Crystal; Symmetry; Theory; Remark; Result
BiSnInAg₃; R3; DFT-r2SCAN; -; "unit cell volume (hexagonal axes) 408.2 Å³; number of formula units Z 3"
β-titanium; -; r2SCAN+D3(BJ)-ATM; -; "unit cell volume 33.86 Å³; number of atoms in the cell 2; volume per atom 16.93 Å³"
AlCo₂FeC; P4/mmm; DFT-HSE06; doubtful: the run may have ended in a false, metastable or unconverged electronic or spin state; volume of the unit cell (5 atoms) 53.34 Å³
Zr₃Sc₃Si₂P₄S₂₄Cl; P1; DFT-r2SCAN; -; "unit-cell volume 912.4 Å³; number of atoms in the cell 37"
Al₂Se₅; C2/m; r2SCAN+D3(BJ); -; "unit cell volume 348.7 Å³; number of atoms in the cell 14; volume per atom 24.91 Å³"
Zr₃Sb₂O₃; Cmcm; DFT-r2SCAN; -; conventional cell volume (Z = 4) 697.6 Å³
Au₄Rb₃Cs₃I₂; C2/m; DFT-r2SCAN; -; "volume of the conventional unit cell 1166 Å³; number of formula units Z 2; volume per atom 48.59 Å³"
RuTiZrSr₃O₉; Amm2; DFT-PBEsol; -; "unit cell volume 376.5 Å³; number of atoms in the cell 30"
NiCoRu₂Y₈; P422; HSE03; -; "unit cell volume (Z = 1) 289.0 Å³; volume per atom 24.08 Å³"
TaZr₂CN; C2; DFT (LDA); -; "volume of the unit cell 270.7 Å³; number of formula units Z 4"
WHfSi₄; Cmmm; MACE-MPA-0 (machine-learned potential); -; "cell volume 174.5 Å³; number of atoms in the cell 12; volume per atom 14.54 Å³"
1T-tantalum(IV) selenide; -; PBE+D3(BJ); -; "unit cell volume 62.85 Å³; number of atoms in the cell 3"